We ran CHGNet 0.3.0 (machine-learned potential) on post-perovskite MgGeO3 (Cmcm) and found that its cell volume V is 190.2 Å³, its number of atoms in the cell is 20 and its volume per atom is 9.512 Å³.
When orthorhombic LuTaO₄ (Cmc2₁) is calculated with optPBE-vdW, the cell volume V (24 atoms) is 321.9 Å³ and the volume per atom is 13.41 Å³.
When tetragonal Cu₆AgAuZn₄ (I4/mmm) is calculated with PET-OMat-S (machine-learned potential), the cell volume V (Z = 2) is 325.7 Å³.
We ran r²SCAN on Pt4Cu3Al (I4/mmm) and found that its cell volume V is 217.8 Å³ and its number of atoms in the cell is 16.
When rhombohedral Mg₂Ni₃Pt (R3̄m) is calculated with r²SCAN, the cell volume V (hexagonal axes) is 248.8 Å³ and the number of formula units Z is 3.
When triclinic V₂O₃F₃ (P1) is calculated with r²SCAN, the cell volume V is 101.9 Å³ and the number of atoms in the cell is 8.
When orthorhombic CaSn (Cmcm) is calculated with PET-OMat-S (machine-learned potential), the cell volume V is 246.4 Å³, the number of formula units Z is 4 and the volume per atom is 30.80 Å³.
When tetragonal HfPdAgSi₂ (I4̄m2) is calculated with HSE06, the cell volume V (10 atoms) is 161.1 Å³.
When HfV2IrO8 (C2/m) is calculated with PET-OMat-S (machine-learned potential), the cell volume V (Z = 2) is 266.6 Å³ and the volume per atom is 11.11 Å³.
We ran r2SCAN+U on orthorhombic Ni₂FeOF₅ (Pca2₁) and found that its cell volume V is 392.8 Å³, its number of atoms in the cell is 36 and its volume per atom is 10.91 Å³.
When trigonal VHf₃S₄Te₄ (P3m1) is calculated with rVV10, the cell volume V is 313.9 Å³ and the number of atoms in the cell is 12.
We ran GGA-PBEsol on CsCl-type YTl (Pm3̄m) and found that its cell volume V is 52.16 Å³, its number of atoms in the cell is 2 and its volume per atom is 26.08 Å³.
We ran LDA on InGaAl2Se6 (Cm) and found that its cell volume V is 532.0 Å³ and its number of atoms in the cell is 20.
When monoclinic ZrSiN₂O (Cc) is calculated with SevenNet-l3i5 (machine-learned potential), the cell volume V (20 atoms) is 314.9 Å³.
When AgCu4In3 (P3m1) is calculated with MACE-MPA-0 (machine-learned potential), the cell volume V (8 atoms) is 143.7 Å³.
When cubic Zn₄AlP (F4̄3m) is calculated with LDA, the cell volume V (24 atoms) is 1236 Å³.